| Formula | Space group | Case | Method | Result |
|---|---|---|---|---|
| zinc tin selenide (Zn3SnSe5) | P6_3/mmc, hexagonal | - | r2SCAN+rVV10 | crystal density 5.40 g/cm³; energy relative to competing phases 158 meV atom⁻¹; cohesive energy of the solid 2.99 eV per atom; total DOS at the Fermi energy 0.43 per eV per atom |
| CdZn2S3 | Cc | at 4 GPa | r2SCAN meta-GGA | theoretical band gap 2.36 eV |